r2SCAN+rVV10 gives glassy Si93O7 (2.329 g/cc) (remark: a learned potential made the glass) a constant-volume specific heat (harmonic approximation, 500 K) of 0.834 J/g·K and a constant-volume specific heat (harmonic approximation, 600 K) of 0.857 J/g·K.